DFT results

Mg3Pd5 [Cmmm, no. 65] / r2SCAN meta-GGA / elastic modulus c44 54.2 GPa / elastic modulus c55 66.9 GPa / elastic modulus c66 76.4 GPa
HfIr4Zn2Zr [P4/mmm, no. 123] / r2SCAN meta-GGA / elastic modulus c11 367 GPa / elastic modulus c12 125 GPa / elastic modulus c13 184 GPa / elastic modulus c33 306 GPa / elastic modulus c44 121 GPa / elastic modulus c66 61.7 GPa
MgPdSrZn [R3m, no. 160] / r2SCAN meta-GGA / elastic modulus c11 86.9 GPa / elastic modulus c12 50.4 GPa / elastic modulus c13 18.9 GPa / elastic modulus c33 61.0 GPa / elastic modulus c44 13.2 GPa / elastic modulus c14 -0.9 GPa
F4FeRb [P4/mmm, no. 123] / r2SCAN+U / elastic modulus c11 160 GPa / elastic modulus c12 17.7 GPa / elastic modulus c13 20.5 GPa / elastic modulus c33 82.2 GPa / elastic modulus c44 2.6 GPa / elastic modulus c66 18.1 GPa
As4BeSn2Zn [I-42m, no. 121] / r2SCAN meta-GGA / elastic modulus c11 105 GPa / elastic modulus c12 46.1 GPa / elastic modulus c13 47.4 GPa / elastic modulus c33 100 GPa / elastic modulus c44 51.9 GPa / elastic modulus c66 51.4 GPa
Cs2O13P4Ti [P-1, no. 2] / r2SCAN meta-GGA / elastic modulus c44 10.0 GPa / elastic modulus c55 18.5 GPa / elastic modulus c66 25.3 GPa / elastic modulus c14 6.1 GPa / elastic modulus c15 -10.8 GPa / elastic modulus c16 -10.3 GPa
Ba4Ga4SnSe12 [P-421c] / r2SCAN+rVV10 and r2SCAN / elastic modulus c11 53.1 GPa / elastic modulus c12 34.0 GPa / elastic modulus c13 20.4 GPa / elastic modulus c33 72.7 GPa / elastic modulus c44 16.8 GPa / elastic modulus c66 22.8 GPa
HO5PZn2 [P-1, no. 2] / r2SCAN meta-GGA / elastic modulus c45 8.5 GPa / elastic modulus c46 13.2 GPa / elastic modulus c56 -0.6 GPa